First-principles data

WSi2N4/ZrS3 heterobilayer; r²SCAN+rVV10 with HSE06 band edges; conduction band offset (WSi2N4 relative to ZrS3): 1.63 eV
PtTe2/MoS2 heterobilayer; r²SCAN+rVV10 with HSE06 band edges; conduction band offset (PtTe2 relative to MoS2): 0.175 eV
HfSe2/HfS3 heterobilayer; r²SCAN+rVV10 with HSE06 band edges; conduction band offset (HfSe2 relative to HfS3): -0.121 eV
CdCl2/WSi2N4 heterobilayer; r²SCAN+rVV10 with HSE06 band edges; conduction band offset (CdCl2 relative to WSi2N4): -0.633 eV
WTeS/MoSi2N4 heterobilayer; r²SCAN+rVV10 with HSE06 band edges; conduction band offset (WTeS relative to MoSi2N4): -0.780 eV